r2SCAN gives the ScAuAl (112̄2) surface [P6̄2c, hexagonal] a surface formation energy of 1.4 J m⁻². r2SCAN predicts that Mg₂HfO₄ [Imma, orthorhombic] has a mass density of 5.90 g/cm³ and an energy of cohesion of 6.28 eV per atom. r2SCAN predicts that V₃Ni₃Pt₄Be₂ [I4̄m2, tetragonal] has a volume per atom of 13 Å3/atom. r2SCAN gives Yb₄Ge₂O [I4/mmm, tetragonal] a mass density of 9.06 g/cm³, an energy relative to competing phases of -1 meV atom⁻¹, an energy of cohesion of 4.16 eV per atom and an electronic density of states at the Fermi level N(EF) of 2.30 per eV per atom. r2SCAN predicts that Li₃MgPd₂Ge₂ [P4̄m2, tetragonal] has a mass density of 5.83 g/cm³, an energy relative to competing phases of 4 meV atom⁻¹, an energy of cohesion of 3.34 eV per atom and an electronic density of states at the Fermi level N(EF) of 0.32 per eV per atom. SevenNet-l3i5 (machine-learned potential) gives NbTiMo [I4mm] a min. optical phonon freq. at Γ (imag. as negative) of 145.1 cm⁻¹. PBEsol predicts that ordered KBr₀.₅Cl₀.₅ [P4/mmm, tetragonal] has a total (electronic + ionic) dielectric constant of 10. r²SCAN+rVV10 gives PaUO5 [Ima2] a volume per atom of 14 Å3/atom.